Computed values

Within r²SCAN, orthorhombic C₆GdN₉ in Cmcm, orthorhombic is found to have a K0 of 31 GPa.
Within optB88-vdW, double perovskite Ba₂MoO₆Zn is found to have a theoretical smallest valence-to-conduction band gap at the same k-point of 2.418 eV.
monoclinic AlSiZr₂ in P2₁/m, monoclinic was studied in r²SCAN, where its imaginary part of the interband dielectric function at 0.5 eV equals 28, its imaginary part of the interband dielectric function at 0.75 eV equals 25, its imaginary part of the interband dielectric function at 1 eV equals 21, its imaginary part of the interband dielectric function at 1.25 eV equals 22, its imaginary part of the interband dielectric function at 1.5 eV equals 21 and its imaginary part of the interband dielectric function at 2 eV equals 17.
A missing selenium atom (V_Se) in orthorhombic AgInSSe in I2₁2₁2₁, orthorhombic was studied in r2SCAN+rVV10 with HSE06 band edges (remark: further charges may be stable), where its (2+/0) transition level above the valence band equals 0.20 eV and its (2+/0) transition level below the conduction band equals 1.04 eV.
trigonal Br₇ClPu₃ in P3m1, trigonal was studied in r2SCAN+rVV10, where its theoretical band gap in the presence of spin-orbit coupling equals 0.00 eV.
Within r²SCAN, tetragonal LaPPt₃ in P4mm, tetragonal is found to have a V/N of 18 Å3/atom.
Al₀.₄₄Hf₀.₃₇Mg₀.₁₉O₁.₅₉ glass was studied in r2SCAN+rVV10 (remark: a learned potential made the glass), where its density equals 6.012 g/cm^3, its tensile modulus equals 149.738 GPa, its average number of nearest neighbors per cation equals 5.303, its average bond distance equals 1.981 Å and its E_form equals -3.382 eV per atom.
Within HSE06+SOC, negative charge carriers (e⁻) in monoclinic F₅InMg in C2/c, monoclinic is found to have a maximum PF/τ at 300 K of 3.1 ×10¹⁰ W/(m K² s), a maximum PF/τ at 600 K of 8.7 ×10¹⁰ W/(m K² s) and a maximum PF/τ at 900 K of 16 ×10¹⁰ W/(m K² s).
Within r²SCAN, Cu3RuS4 in I-42m is found to have an imaginary part of the interband dielectric function at 3 eV of 3.7 and an imaginary part of the interband dielectric function at 5 eV of 2.2.
Sc2TaRh9 in P4/mmm was studied in r²SCAN, where its imaginary part of the interband dielectric function at 3 eV equals 20 and its imaginary part of the interband dielectric function at 5 eV equals 9.0.
orthorhombic CrS₃Y(121) surface in Pnma, orthorhombic was studied in r2SCAN+rVV10, where its specific surface energy equals 1.0 J/m^2.
Within r²SCAN, hexagonal Os₂Pa in P6₃/mmc, hexagonal is found to have a V/N of 18 Å3/atom.
Within r²SCAN, trigonal zinc monoxide in P3m1, trigonal (calculated at 300 K) is found to have a median mean free path of heat-carrying phonons of 110 nm, a median group velocity vg of the heat carriers of 2.9 km s⁻¹ and a median phonon scattering time for heat-carrying modes of 38 ps.
Within r²SCAN, monoclinic AuLa₈Zn₂ in C2/m, monoclinic is found to have a V/N of 31 Å3/atom.
monoclinic BrGaI₂ in C2/m, monoclinic (at 3 GPa) was studied in HSE06+D3, where its softest optical mode frequency at q = 0 (negative if unstable) equals 27.31 cm^-1.
Within r2SCAN with HSE06 band edges, aluminum substituting for magnesium (Al_Mg) in orthorhombic GaMg₂N₄Sb in Pmn2₁, orthorhombic (chemical potentials set by the host's decomposition products) is found to have a formation energy (charge +1, Fermi level at VBM) of -1.11 eV and a formation energy (charge 0, Fermi level at VBM) of 1.50 eV.